Hf0.76Y0.18La0.06OxNy glass (N/(N+O) = 0.24); r²SCAN+rVV10 (remark: a learned potential made the glass); mean Born charge (Hf) 4.77 e; mean Born charge (La) 4.34 e; mean Born charge (N) -3.16 e; mean Born charge (O) -2.59 e; mean Born charge (Y) 3.90 e
Zr3MnNi8 (R3m); r2SCAN meta-GGA; volume 13.3 Å³ per atom
trigonal K3AgPu2O9 (P-3m1); r²SCAN+U; field gradient Vzz (Ag) -0.193 ×10²¹ V/m²; field gradient's asymmetry (Ag) 0.00
monoclinic HfO2 (P21/c), Ti on Hf's site next to interstitial F; PBE0 (remark: the host may rearrange around Ti_Hf–F_i(0); Ti_Hf–F_i can rearrange into a lower defect); transition level above valence band (0/-1) 1.71 eV
orthorhombic InBi5 (Cmmm); r²SCAN+rVV10; band centre from the Fermi level (filled shells, Bi 6p) -2.77 eV
Cmc21 BaZnF4(010)/P63/mmc AgAlO2(10-10) interface; r²SCAN+rVV10 with HSE06 band edges; valence offset (film less substrate) -3.88 eV; conduction offset (film less substrate) 0.41 eV
SrSe2 (C2/c); r²SCAN+rVV10; elastic constant (C46) 3.2 GPa
triclinic C15H13KN2OS2 (P-1); r²SCAN+rVV10; elastic constant (C45) 1.8 GPa; elastic constant (C46) -0.7 GPa; elastic constant (C56) 0.2 GPa
hexagonal LaAg3(CN)6·3H2O (P63/mcm); r²SCAN+rVV10; mean Bader basin volume (Ag) 22.4 Å³; mean Bader basin volume (La) 17.7 Å³; mean Bader basin volume (C) 12.5 Å³; mean Bader basin volume (O) 17.3 Å³; mean Bader basin volume (N) 19.3 Å³; mean Bader basin volume (H) 2.0 Å³
La2W3O12 (C2/c); r2SCAN meta-GGA; mean Bader basin volume (La) 18.2 Å³; mean Bader basin volume (W) 10.2 Å³; mean Bader basin volume (O) 15.6 Å³
Mo2FeNi3 (P63/mmc); r2SCAN meta-GGA; mean spins with what they induce (Fe) 5.72 μB
La2Pd3SnGe4 (P-4m2); r2SCAN meta-GGA; field gradient Vzz (La) 5.40 ×10²¹ V/m²; field gradient's asymmetry (La) 0.65; quadrupole coupling size (La) 26.9 MHz; highest NQR line (La) 5.51 MHz; field gradient Vzz (Sn) -11.1 ×10²¹ V/m²; field gradient's asymmetry (Sn) 0.00
cubic K2NaInH6 (Fm-3m); r2SCAN meta-GGA; highest NQR line (H) 0.026 MHz
rhombohedral Cs3Np3SnSe8 (R-3m); r²SCAN+rVV10; field gradient Vzz (Cs) -12.5 ×10²¹ V/m²; field gradient's asymmetry (Cs) 0.53; quadrupole coupling size (Cs) 1.03 MHz; highest NQR line (Cs) 0.215 MHz; field gradient Vzz (Sn) -1.05 ×10²¹ V/m²; field gradient's asymmetry (Sn) 0.00
tetragonal LaTaNbRu2 (I-4m2); r2SCAN meta-GGA; interband ε2 (0.5 eV) 50; interband ε2 (0.75 eV) 33; interband ε2 (1 eV) 28; interband ε2 (1.25 eV) 22; interband ε2 (1.5 eV) 25; interband ε2 (2 eV) 22
Al0.25Hf0.125O0.625 glass, tin at the hafnium position; HSE06 hybrid DFT (remark: this method failed its lab check; a learned potential made the glass); standard deviation over sites of the transition level above valence band (0/-1) 0.20 eV; standard deviation over sites of the transition level above valence band (-1/-2) 0.51 eV; standard deviation over sites of the transition level above valence band (0/-2) 0.25 eV
monoclinic Ag2In4Ga (C2/m); r2SCAN meta-GGA; states at the Fermi level 0.37 per eV per atom
LaW9O28 (P6mm); r²SCAN+U; field gradient Vzz (La) -19.5 ×10²¹ V/m²; field gradient's asymmetry (La) 0.00; quadrupole coupling size (La) 97.3 MHz; highest NQR line (La) 20.9 MHz
Nb3Si (I-4), (001) surface; r2SCAN meta-GGA; surface energy 2.45 J/m²
K3Mg2VF9 (P-3m1); r²SCAN+U; mean Bader charge (K) 0.89 e; mean Bader charge (Mg) 1.79 e; mean Bader charge (V) 1.61 e; mean Bader charge (F) -0.87 e
cubic ZrCu4Cd (F-43m); HSE12; lowest optical phonon at the zone centre (negative if imaginary) 110.5 cm⁻¹
orthorhombic Zr12Co5Bi (Immm); r2SCAN meta-GGA; mean Bader charge (Zr) 0.93 e; mean Bader charge (Co) -1.92 e; mean Bader charge (Bi) -1.64 e
TiRh2 (Cmmm), +1% biaxial strain in the (001) plane; LDA (VWN); density of states within about 0.2 eV of the Fermi level 0.712 states/eV per atom
HfO2(210) (polar orthorhombic hafnia structure) with a CuAu(101) overlayer; r²SCAN+rVV10 with HSE06 band edges; electron barrier 2.92 eV
tetragonal CaPd4Si2 (P42/mnm), (110)-oriented surface; r2SCAN meta-GGA; surface energy 1.42 J/m²
tetragonal K4LiNp3O12 (I4/mmm); r²SCAN+U; largest spin moment within a sphere 0.92 μB; mean spin splitting in the top 1 eV of filled states 0.022 eV; mean spin splitting in the bottom 1 eV of empty states 0.013 eV; best other order less best altermagnet 0.2 meV per magnetic atom
orthorhombic Y2Cu2O5 (Pna21); r2SCAN meta-GGA; energy above hull 31 meV/atom; cohesive energy 5.82 eV/atom; density 5.42 g/cm³
cubic Ru2ZnSb (Fm-3m); r2SCAN meta-GGA; states at the Fermi level per eV per atom of its element (Ru 4d) 0.43; states at the Fermi level per eV per atom of its element (Zn 3d) 0.017; states at the Fermi level per eV per atom of its element (Sb 5s) 0.043; states at the Fermi level per eV per atom of its element (Sb 5p) 0.11
hexagonal NaCaAt3 (P63/mmc); r2SCAN meta-GGA; lowest optical phonon at the zone centre (negative if imaginary) -78.11 cm⁻¹; mean electronic relative permittivity 3.572; long-wavelength refractive index (mean over directions) 1.890; birefringence (extraordinary less ordinary index) -0.010
orthorhombic Pb3SnSe3Te (Amm2), neutral selenium vacancy (next to 4 Pb and 2 Sn), pure-element reservoirs, 32-atom supercell; MS2 (remark: doubtful: it includes the strain energy of another functional's geometry); defect formation energy 2.41 eV
tetragonal YOF (P4/nmm); r2SCAN meta-GGA; static permittivity 13.6
tetragonal Na3CuTa4O12 (P42/nmc); r2SCAN meta-GGA; volume 11.4 Å³ per atom